Simulation summary

## GaRh2Sc6 (Immm)
r2SCAN results
cell volume V (36 atoms): 736.2 Å³

## GaV3O8 (Cm)
r2SCAN+U results
unit-cell volume: 273.1 Å³
number of atoms in the cell: 24

## pyrochlore calcium pyrotantalate
SCAN results
cell volume (Z = 8): 1131 Å³
volume per atom: 12.85 Å³

## Fe2SrSiO5 (C2/c)
r2SCAN+U results
unit cell volume: 553.3 Å³
number of formula units Z: 4
volume per atom: 15.37 Å³

## Cs2TaNbO6 (Fm-3m)
r2SCAN results
unit cell volume: 559.3 Å³
number of atoms in the cell: 40

## ZrMo2O5 (C2/c)
r2SCAN results
unit cell volume (32 atoms): 368.6 Å³

## Al3Ba2Ge (P-6m2)
SevenNet-0 (machine-learned potential) results
unit cell volume: 182.4 Å³
number of formula units Z: 1
volume per atom: 30.41 Å³

## HfBaP2 (C2/m)
r2SCAN results
unit-cell volume (Z = 2): 196.5 Å³

## Au3RuCa2O6 (C2/m)
r2SCAN results
unit cell volume: 360.4 Å³
number of formula units Z: 2

## CuAg (R-3m)
PET-OMAD-S (machine-learned potential) results
conventional cell volume (hexagonal axes, 6 atoms): 85.04 Å³
volume per atom: 14.17 Å³

## Bi2ZnSr (I4/mmm)
r2SCAN results
unit-cell volume (Z = 4): 480.2 Å³

## ordered Hf0.25Zr0.75Se2 (C222)
PET-OMAD-S (machine-learned potential) results
cell volume: 599.2 Å³
number of atoms in the cell: 24

## Rb2Na2Se (R-3m)
r2SCAN results
unit cell volume (hexagonal axes): 739.8 Å³
number of atoms in the cell: 15

## B3 aluminum monophosphide
LDA results
unit cell volume: 160.0 Å³
number of atoms in the cell: 8

## Ac2S3 (actinium sesquisulfide) (P-3m1)
r2SCAN+rVV10 results
unit-cell volume (Z = 1): 145.4 Å³
volume per atom: 29.09 Å³

## PtAl3 (R-3m)
HSE06 results
unit cell volume (hexagonal axes, Z = 3): 188.8 Å³

## Ga2CuY2 (P4/mbm)
r2SCAN results
volume of the conventional unit cell: 208.9 Å³
number of atoms in the cell: 10
volume per atom: 20.89 Å³

## Fe2Pt2Ni5 (C2/m)
EAM (force field) results
unit-cell volume (18 atoms): 208.5 Å³
volume per atom: 11.58 Å³

## AuRb2I (Fm-3m)
r2SCAN results
volume of the unit cell (Z = 4): 630.3 Å³

## Ni3PdAg (C2/c)
r2SCAN results
cell volume V: 258.7 Å³
number of formula units Z: 4
volume per atom: 12.94 Å³

## Ac(SeO4)Cl (C2/m)
r2SCAN results
unit cell volume (Z = 4): 547.1 Å³

## Al2Ba6TeO12 (Fmmm)
r2SCAN+rVV10 results
unit-cell volume (Z = 4): 1272 Å³

## InSb5 (Immm)
r2SCAN+rVV10 results
unit cell volume (12 atoms): 342.7 Å³

## Y6SbAs2Se3 (C2/m)
r2SCAN+rVV10 results
unit cell volume: 599.0 Å³
number of formula units Z: 2